Simulation summary

r²SCAN with HSE06 band edges gives F on the S site (FS) in Ag₄P₂S₇ (C2/c) (8f site at (0.0, 0.37, 0.6), most favorable growth conditions for the defect) a formation energy with the Fermi level at midgap of 1.31 eV.

HSE12s gives Rb2K2Zn2SiGe (Cm) (Cm order with 50% unlike pairs) (remark: doubtful: it includes the strain energy of another functional's geometry) a total energy with respect to the Amm2-ordered phase of 0.381 meV/atom.

r²SCAN+rVV10 gives P-6m2 NbN(10-10) on Fm-3m MgO(100) (remark: this method failed a lab check: work of separation) a work of separation per unit area of 2.20 J m⁻².

DD-RSH-CAM gives interstitial Ti (Tiᵢ) in Ruddlesden-Popper Ti₂Ca₃O₇ a (+4/+3) CTL above the VBM of 4.32 eV.

HISS gives PtCoTi₂Si₂ (R3m) a calculated energy band gap of 0.00 eV.

r²SCAN with HSE06 band edges gives a H interstitial defect (Hᵢ) in Sr₂P₂S₆ (P2₁/c) an E_ZPL (electron capture, initial charge 0) of 2.22 eV, a reorganization energy for electron capture by the q = 0 defect of 1.53 eV, an emission peak energy for radiative electron capture in charge state 0 of 0.69 eV and an emission FWHM at 300 K for electron capture in charge state 0 of 0.69 eV.

hybrid DFT (HSE06) gives VAlLi₂O₄ (P1̄) a calculated direct band gap of 3.01 eV.

DFT (r2SCAN) predicts that In₃La₆PSe₂ (C2/m) has a V/N of 31.6 Å3/atom.